Computed values

formula & symmetry & case & functional & remark & result & experiment \\
\hline
Ag5SbS4 & Cmc21 & - & optB86b-vdW & - & calculated E_gap 0.69 eV & band gap 1.6 eV (stephanite) \\
Ag2CdSSe3Si & No. 8 & - & DFT (r2SCAN) & - & enthalpy of formation -0.47 eV/atom & - \\
Cl3Cs2FH2 & No. 42 & - & DFT (r2SCAN) & - & softest optical mode frequency at q = 0 (negative if unstable) 19.35 1/cm; ε∞ (isotropic average) 2.298; static refractive index n(0) averaged over directions 1.516 & - \\
AlMo2Ru & No. 99 & - & hybrid DFT (HSE06) & doubtful: it includes the strain energy of another functional's geometry & enthalpy of formation -0.19 eV/atom & - \\
Ag5MgY2 & No. 139 & - & DFT (r2SCAN) & - & bare Drude plasma energy 4.64 eV; smallest principal value of unscreened ħω_p 4.20 eV; energy of the lowest plasmon mode 9.73 eV; localised surface plasmon Q factor (−ε1/ε2) for 633 nm light 0.55; percentage of solar radiation absorbed by an opaque slab 35 %; daylight transmission at 10 nm thickness 38 % & - \\
MoN(11-20) [P63mc] on top of CaMg2As2(0001) [P-3m1] & - & - & r²SCAN+rVV10 & this method failed a lab check: work of separation & interface separation energy 1.83 J m-2 & - \\
Al2Ba2O5 & No. 74 & - & r²SCAN shifted to the HSE06 gap & - & long-wavelength index of refraction 1.88; clamped-ion dielectric permittivity ε(∞) 3.54; n(589 nm) 1.91; birefringence Δn at long wavelengths 0.027; double refraction for 589 nm light 0.030; Abbe number 42 & - \\
C2H2N8O3Pb & No. 15 & - & r²SCAN+rVV10 & - & vibrational free energy at 50 K 145 meV/atom; vibrational free energy at 100 K 143 meV/atom; vibrational free energy at 200 K 135 meV/atom; vibrational free energy at 298 K 122 meV/atom; vibrational free energy at 600 K 57 meV/atom; vibrational free energy at 1000 K -73 meV/atom & - \\
AgAs4Pd3Sr2 & No. 115 & - & DFT (r2SCAN) & - & 400–700 nm absorption cross section per volume of a sphere in water in the small-particle limit 32 μm²/μm³; 700–1350 nm absorption cross section per volume of a sphere in water in the small-particle limit 5.3 μm²/μm³ & - \\
HfSe4Te & No. 10 & - & r²SCAN+rVV10 & - & formation energy relative to the convex hull 31 meV/atom; cohesive energy per atom 4.09 eV/atom; density ρ 6.43 g/cc; energy of formation including the spin-orbit interaction -0.748 eV/atom & - \\
FO17Pr5Se3Si2 & No. 2 & - & DFT (r2SCAN) & 4f levels left out & formation energy relative to the convex hull 0.0 meV/atom; density ρ 5.43 g/cc & - \\
FeGeOS & No. 19 & - & DFT (r2SCAN) & - & magnitude of the S quadrupole coupling constant 11.8 MHz; highest nuclear quadrupole resonance frequency of sulfur 5.99 MHz & - \\
Li3MnO14P4V & No. 1 & - & r²SCAN+U & - & electron DOS effective mass 20 m0; effective density of states for electrons at room temperature 2.3e+21 per cm³; energy of the next same-spin conduction band above the lowest conduction band 1.82 eV; opposite-spin CB edge relative to the overall CB minimum 1.28 eV; mh 9.1 m0; hole DOS mass mdh 5.2 m0 & - \\
InAs0.3125P0.6875/InP heterostructure grown on InP(110) & - & - & HSE06 + SOC & - & barrier height for electrons going from InAs0.3125P0.6875 to InP 0.109 eV; barrier height for holes going from InAs0.3125P0.6875 to InP 0.232 eV; calculated energy gap of InAs0.3125P0.6875 1.043 eV; calculated energy gap of InP 1.384 eV & - \\
Al5Ir3 & No. 10 & same cell size and shape as Ag3Al5 & HSE12s+SOC & - & N(E) within ~0.2 eV of EF 0.441 states/eV per atom & - \\
BiGaTe & Cm & Bi vacancy, site 2a at 0 0 0 & r²SCAN+rVV10 with HSE06 band edges & - & (1+/0) level relative to the valence band maximum 0.13 eV; (1+/0) level's depth below the conduction band minimum 1.37 eV; (0/1-) level relative to the valence band maximum 0.93 eV; (0/1-) level's depth below the conduction band minimum 0.57 eV & - \\
Ir3NiSi2 & No. 115 & point defect V_Ni[0], 24-site supercell & DFT (PBEsol) & - & N(E) within ~0.4 eV of EF 0.688 states/eV per atom & - \\
Cu2MoO4 & Fd-3m & holes & HSE06 + SOC & - & maximum S²σ/τ at room temperature 21 ×10¹⁰ W/(m K² s); maximum S²σ/τ at 600 K 30 ×10¹⁰ W/(m K² s); maximum S²σ/τ at 900 K 30 ×10¹⁰ W/(m K² s) & - \\
CaMgSe2 & No. 166 & point defect Al_Mg & r²SCAN with HSE06 band edges & - & (1+/0) level relative to the valence band maximum 2.54 eV; (1+/0) level's depth below the conduction band minimum 0.83 eV; (0/1-) level relative to the valence band maximum 2.89 eV; (0/1-) level's depth below the conduction band minimum 0.48 eV & - \\
CoNi2Pd & No. 160 & biaxial ε∥ = +1.2%, (0001) plane & DFT (PBEsol) & - & N(E) within ~0.2 eV of EF 1.270 states/eV per atom; average vF 2.712 10⁵ m/s; spin polarization ratio near the Fermi energy -71.08 %; highest spin magnetic moment among all atomic sites 1.852 μ_B; total energy per atom referenced to zero strain 4.336 meV/atom; average in-plane stress (tensile positive) 4.724 GPa & - \\
Cu2SnTe3 & No. 43 & - & r²SCAN+rVV10 & - & worst-axis ρ0λ 761 ×10⁻¹⁶ Ω m² & - \\
NbRh3 & Pm-3m & - & SCAN & - & bulk modulus B 282 GPa & - \\
C16H15N3O4 & No. 2 & - & r²SCAN+rVV10 & - & N 2p orbital occupancy per atom 3.1; occupied N 2p band center relative to the valence band maximum -6.25 eV & - \\
Ba3Mg2Cu2As4 & P-3m1 & - & WC & - & cell volume per atom 25.3 Å³/atom & - \\
monoclinic yttrium(III) oxide & No. 12 & - & DFT (r2SCAN) & - & density ρ 5.45 g/cc; energy above the convex hull of competing phases 34 meV/atom; cohesive energy per atom 7.19 eV/atom & density 5.41 g/cm³ (monoclinic, theoretical (X-ray) density); Y2O3 (Ia-3): cohesive energy 7.257 eV per atom (heats of formation) \\
Al3V2 & No. 213 & - & hybrid DFT (HSE06) & - & calculated E_gap 0.00 eV & - \\
Y2Zn3 & Immm & (103) surface & DFT (r2SCAN) & - & γ_surf 1.22 J m-2 & - \\
InLaNi4 & No. 216 & - & DFT (PBEsol) & - & cell volume per atom 14.8 Å³/atom & - \\
SrZn2As2 & P-3m1 & - & DFT (r2SCAN) & - & maximum phonon frequency 228 1/cm; highest zone-center longitudinal optical phonon frequency 228 1/cm; first moment of the normalized phonon density of states 138 1/cm; Debye temperature θD from the average phonon frequency 264 K; width of the widest forbidden frequency range between phonon bands 0 1/cm; ZPVE 25.6 meV/atom & - \\
AsBa3N & No. 12 & - & r²SCAN + SOC & - & thermopower S (undoped, T = 900 K) -102 μV K⁻¹ & - \\
CuMnO6Pt & No. 163 & - & hybrid DFT (HSE06) & - & calculated Eg (direct) 0.16 eV & - \\
HgMg7O8 & No. 166 & - & AM05 & - & calculated E_gap 1.47 eV & - \\